At the DFT (r2SCAN) level, Th2 Zn1 in I4/mcm shows a real dielectric function ε_1(633 nm) of -25 and an imaginary part of the dielectric constant at a wavelength of 633 nm of 30.
According to DFT (r2SCAN), Cu2 Ge4 La3 Ru2 in Immm has a real dielectric function ε_1(633 nm) of 6.4 and an imaginary part of the dielectric constant at a wavelength of 633 nm of 17.
At the DFT (r2SCAN) level, Si1 V1 in P213 shows a real dielectric function ε_1(633 nm) of 2.1 and an imaginary part of the dielectric constant at a wavelength of 633 nm of 20.
At the DFT (r2SCAN) level, C1 N4 Ti5 in Immm shows a real dielectric function ε_1(633 nm) of -4.0 and an imaginary part of the dielectric constant at a wavelength of 633 nm of 2.8.
According to DFT (r2SCAN), Cu6 S1 Se2 in C2/m has a real dielectric function ε_1(633 nm) of 12 and an imaginary part of the dielectric constant at a wavelength of 633 nm of 11.
At the DFT (r2SCAN) level, ordered Ta1.5Nb1.5Ir in R32 shows a real dielectric function ε_1(633 nm) of 0.56 and an imaginary part of the dielectric constant at a wavelength of 633 nm of 39.
According to DFT (r2SCAN), Nb5 Sb4 in I4/m has a real dielectric function ε_1(633 nm) of 3.9 and an imaginary part of the dielectric constant at a wavelength of 633 nm of 19.
At the DFT (r2SCAN) level, Ga1 In14 Zn1 in Cmmm shows a real dielectric function ε_1(633 nm) of -43 and an imaginary part of the dielectric constant at a wavelength of 633 nm of 16.
At the DFT (r2SCAN) level, B1 Co3 Y1 Zn1 in P6/mmm shows a real dielectric function ε_1(633 nm) of -3.1 and an imaginary part of the dielectric constant at a wavelength of 633 nm of 18.
According to DFT (r2SCAN), Sc1 Zn2 Zr2 in Cmcm has a real dielectric function ε_1(633 nm) of 2.1 and an imaginary part of the dielectric constant at a wavelength of 633 nm of 23.
According to DFT (r2SCAN), MnNiPdPt in Pmmm has a real dielectric function ε_1(633 nm) of 2.6 and an imaginary part of the dielectric constant at a wavelength of 633 nm of 22.
According to DFT (r2SCAN), Rh1 Ru1 Sc2 in Fm-3m has a real dielectric function ε_1(633 nm) of -3.0 and an imaginary part of the dielectric constant at a wavelength of 633 nm of 11.
According to DFT (r2SCAN), YPd4Cu3 in P4/mmm has a real dielectric function ε_1(633 nm) of 3.1 and an imaginary part of the dielectric constant at a wavelength of 633 nm of 27.
At the DFT (r2SCAN) level, Pd4 Sn6 Sr1 in I-42m shows a real dielectric function ε_1(633 nm) of -6.9 and an imaginary part of the dielectric constant at a wavelength of 633 nm of 23.
At the DFT (r2SCAN) level, MgCu3Zn3 in P63/m shows a real dielectric function ε_1(633 nm) of -14 and an imaginary part of the dielectric constant at a wavelength of 633 nm of 7.0.
At the DFT (r2SCAN) level, Al1 Au1 Cu2 Se4 in I-42m shows a real dielectric function ε_1(633 nm) of 0.23 and an imaginary part of the dielectric constant at a wavelength of 633 nm of 0.73.
According to r2SCAN+rVV10, Bi6 Ca1 Sc5 in C2/m has a real dielectric function ε_1(633 nm) of 7.7 and an imaginary part of the dielectric constant at a wavelength of 633 nm of 15.
At the DFT (r2SCAN) level, Ga4 Pt1 Rh1 in P4/mmm shows a real dielectric function ε_1(633 nm) of -13 and an imaginary part of the dielectric constant at a wavelength of 633 nm of 5.5.
At the DFT (r2SCAN) level, Hf1 La1 Pd6 in P4/mmm shows a real dielectric function ε_1(633 nm) of 29 and an imaginary part of the dielectric constant at a wavelength of 633 nm of 26.
According to DFT (r2SCAN), Cu4 Si4 Tm3 in Immm has a real dielectric function ε_1(633 nm) of 7.2 and an imaginary part of the dielectric constant at a wavelength of 633 nm of 21.
At the DFT (r2SCAN) level, Mg3Zn2Ga in Cmmm shows a real dielectric function ε_1(633 nm) of -24 and an imaginary part of the dielectric constant at a wavelength of 633 nm of 9.5.
According to DFT (r2SCAN), Nb1 P2 Rh1 in Pnma has a real dielectric function ε_1(633 nm) of 8.2 and an imaginary part of the dielectric constant at a wavelength of 633 nm of 15.
According to DFT (r2SCAN), Sr4Mg3Rh2 in C2/m has a real dielectric function ε_1(633 nm) of -4.7 and an imaginary part of the dielectric constant at a wavelength of 633 nm of 9.0.
According to DFT (r2SCAN), C2 Sb1 Ti3 in P63/mmc has a real dielectric function ε_1(633 nm) of -4.6 and an imaginary part of the dielectric constant at a wavelength of 633 nm of 14.